- magnesium niobium sulfide MgNb$_{4}$S$_{8}$ (#194): r²SCAN bulk modulus K 66 GPa
- NaFe(SO$_{4}$)F·2H$_{2}$O (#11): r2SCAN+U paramagnetic Curie temperature θ$_{p}$ -45 K
- SrLiIn$_{4}$Pd$_{2}$ intermetallic (#71): PBEsol lowest optical-branch frequency at the BZ center (negative for an imaginary mode) 78.02 1/cm
- Co$_{2}$K$_{3}$Cl$_{2}$F$_{5}$ (#44): r2SCAN+U nearest-neighbour bond length d(Co–F) 2.01 angstrom, nearest-neighbour bond length d(Co–Cl) 2.41 angstrom, nearest-neighbour bond length d(K–F) 2.83 angstrom
- WMo3Te2Se6 (P3m1): HSE06 + spin-orbit coupling ratio of a-axis electrical conductivity to relaxation time at 600 K without doping 0.0050 ×10¹⁸ per Ω m s, ratio of a-axis electrical conductivity to relaxation time at 900 K without doping 0.11 ×10¹⁸ per Ω m s
- sodium tetraselenide (#122): r2SCAN+rVV10 mean atoms-in-molecules (AIM) charge on Na 0.86 e, mean atoms-in-molecules (AIM) charge on Se -0.43 e
- manganese aluminum (#123), -1.5% axial strain in the [001] direction: r²SCAN average volume per atom 13.3 Å^3/atom
- Nb5Al (Cmmm): r²SCAN average volume per atom 17.6 Å^3/atom
- FeON (I4/mmm): r²SCAN maximum spin moment within an atomic sphere 3.41 μ_B
- PbSiC$_{3}$ (#166): r2SCAN+rVV10 lowest optical-branch frequency at the BZ center (negative for an imaginary mode) -489.5 1/cm
- CaZrSb (I4/mmm): r2SCAN+rVV10 size of the Zr NMR quadrupolar coupling C$_{Q}$ 14.7 MHz, maximum zirconium nuclear quadrupole resonance (NQR) frequency 4.04 MHz, EFG V$_{zz}$ (Sb) 1.36 ×10²¹ V/m², EFG asymmetry (Sb) 0.00, size of the Sb NMR quadrupolar coupling C$_{Q}$ 17.8 MHz, maximum antimony nuclear quadrupole resonance (NQR) frequency 5.35 MHz
- Au$_{3}$GeSb (#12): r²SCAN size of the Sb NMR quadrupolar coupling C$_{Q}$ 126 MHz, maximum antimony nuclear quadrupole resonance (NQR) frequency 34.0 MHz
- Rb$_{2}$CsAt$_{3}$ (#164): HSE06 computed bandgap energy 4.00 eV
- tetragonal MoZnSr$_{2}$O$_{6}$, free carriers (electrons): HSE06 + spin-orbit coupling absolute Seebeck coefficient S(T = 600 K) at doping level N = 1e+18 cm⁻³ -756 uV/K, absolute Seebeck coefficient S(T = 600 K) at doping level N = 1e+19 cm⁻³ -558 uV/K, absolute Seebeck coefficient S(T = 600 K) at doping level N = 1e+20 cm⁻³ -361 uV/K, absolute Seebeck coefficient S(T = 600 K) at doping level N = 1e+21 cm⁻³ -178 uV/K
- Cu3AuSn6 (R-3m): r2SCAN+rVV10 computed bandgap energy 0.00 eV
- C38H12F10N4 (P-1): r2SCAN+rVV10 average volume per atom 10.6 Å^3/atom
- barium zinc tin oxide BaZn$_{3}$Sn$_{4}$O$_{12}$ (#204), V$_{Ba}$: DD-RSH-CAM (remark: further charges may be stable) transition level (0/2+) above E$_{v}$ 1.39 eV, transition level (0/2+) below E$_{c}$ 2.72 eV, transition level (2-/0) above E$_{v}$ 1.58 eV, transition level (2-/0) below E$_{c}$ 2.53 eV
- AlB2-type yttrium disilicide: PBEsol lowest optical-branch frequency at the BZ center (negative for an imaginary mode) 139.3 1/cm
- VGeSi (#153): r²SCAN EFG V$_{zz}$ (V) -1.84 ×10²¹ V/m², EFG asymmetry (V) 0.32, size of the V NMR quadrupolar coupling C$_{Q}$ 2.31 MHz, maximum vanadium nuclear quadrupole resonance (NQR) frequency 0.490 MHz, EFG V$_{zz}$ (Ge) -5.71 ×10²¹ V/m², EFG asymmetry (Ge) 0.32
- ilmenite FeTiO3 (R-3): AM05 polycrystalline shear modulus G 65.8 GPa, aggregate Young's modulus 178 GPa, isotropic transverse contraction ratio 0.350, elastic constant C$_{11}$ 324 GPa, elastic constant C$_{12}$ 170 GPa, elastic constant C$_{13}$ 134 GPa
- magnesium mercury telluride MgHg$_{2}$Te$_{3}$ (#36): r2SCAN+rVV10 and r2SCAN elastic constant C$_{44}$ 10.7 GPa, elastic constant C$_{55}$ 10.3 GPa, elastic constant C$_{66}$ 11.4 GPa
- ordered Sr$_{2}$CuW$_{0.5}$Mo$_{0.5}$O$_{6}$ (#83): r²SCAN E_above_hull 34 meV/atom, crystal binding energy relative to isolated atoms 5.58 eV per atom, volumetric mass density 6.37 g/cc, SOC-corrected formation energy -2.449 eV per atom
- In2As2STe5 (R3m): r²SCAN (remark: doubtful: the gap is so narrow that the bands may be inverted) hole effective mass m$_{h}$* harmonically averaged over directions 0.624 m_0
- YZn$_{10}$Al$_{2}$ intermetallic (#69): r²SCAN 4d-projected electron count per Y site in the occupied bands 2.9, centre of gravity of the occupied Y 4d states with respect to the Fermi energy -2.38 eV, 3d-projected electron count per Zn site in the occupied bands 10, centre of gravity of the occupied Zn 3d states with respect to the Fermi energy -8.01 eV, 3p-projected electron count per Al site in the occupied bands 3.2, centre of gravity of the occupied Al 3p states with respect to the Fermi energy -4.44 eV
- indium gallium aluminum nitride InGaAlN$_{3}$ (#156), under 10 GPa: r²SCAN lowest optical-branch frequency at the BZ center (negative for an imaginary mode) 90.37 1/cm, isotropic average of the lattice thermal conductivity tensor at room temperature 80.92 W/m·K, κ$_{L}$ (⊥ c, 300 K) 98.25 W/m·K, lattice thermal conductivity in the c direction at room temperature 46.26 W/m·K, κ$_{l}$,avg (300 K, no isotope scattering) 83.86 W/m·K
- bismuth disulfide (#12): r2SCAN+rVV10 NN S–S separation 2.06 angstrom, nearest-neighbour bond length d(Bi–S) 2.62 angstrom
- PtNi$_{7}$ intermetallic (#187): PBEsol a 5.003 angstrom, c 4.095 angstrom, volumetric mass density 11.33 g/cc, average nearest-neighbor distance 2.475 angstrom
- Ni4PdAlAs (P4/mmm): r²SCAN ρλ along the worst axis 38.0 ×10⁻¹⁶ Ω m²
- silver gold germanide Ag$_{5}$Au$_{2}$Ge (#55): r²SCAN optical absorption per unit volume of a small spherical particle in water between 400 and 700 nm 22 μm²/μm³, optical absorption per unit volume of a small spherical particle in water between 700 and 1350 nm 2.6 μm²/μm³
- rock-salt TiN (Fm-3m): HSEsol computed bandgap energy 0.00 eV; vs measured: band gap = 0 eV (rock-salt (B1), a metal, no gap)
- orthorhombic Sb$_{2}$S$_{3}$(100)/tetragonal HgCdTe$_{2}$(100) [zincblende (110)]: r2SCAN+rVV10 with HSE06 band edges valence-band offset (film minus the substrate) -0.69 eV, conduction-band offset (film minus the substrate) 0.66 eV
- Y$_{2}$CuAl$_{3}$ intermetallic (#156): HSE06 computed bandgap energy 0.00 eV